potassium hexabromoiridate(IV) (space group C2/m) / r2SCAN+rVV10 / μ_Ir: 0.51 μB
H6RuU (space group R-3m) / DFT (r2SCAN) / μ_U: 1.81 μB / μ_Ru: -0.06 μB
La4FeSi (space group P-1) / DFT (r2SCAN) / μ_Fe: 2.34 μB
CoCu6F12 (space group P-1) / r2SCAN+U / μ_Co: -2.61 μB
CrMn3Na3Se8 (space group R-3m) / DFT (r2SCAN) / μ_Mn: 3.80 μB / μ_Cr: 2.90 μB
monazite-type lanthanum chromate(V) / r2SCAN+U / μ_Cr: 0.77 μB
K2O15Si6U (space group C2/c) / r2SCAN+U / μ_U: 1.67 μB
Ru6TiV5 (space group Immm) / DFT (r2SCAN) / μ_Ti: 0.04 μB
Br4CeNa (space group C2/m) / r2SCAN+rVV10 / μ_Ce: 1.01 μB
AgCuCd2F8 (space group P-1) / DFT (r2SCAN) / μ_Ag: 0.58 μB / μ_Cu: -0.76 μB
CeAm2O4 (space group Pbam) / r2SCAN+U / μ_Ce: 0.89 μB / μ_Am: 5.70 μB
F9K5Np (space group Cmc2_1) / r2SCAN+U / μ_Np: 2.61 μB
AuCuF6 (space group P2_1/c) / r2SCAN+U / μ_Cu: 0.75 μB / μ_Au: -0.41 μB
Ba3MnS6Y (space group R-3c) / r2SCAN+rVV10 / μ_Mn: 3.84 μB
O6Sr2TaZn (space group C2/m) / DFT (r2SCAN) / μ_Zn: 0.14 μB
Pb2CuNpS5 (space group Cmc21) / DFT (r2SCAN) / μ_Cu: -0.18 μB / μ_Np: 2.56 μB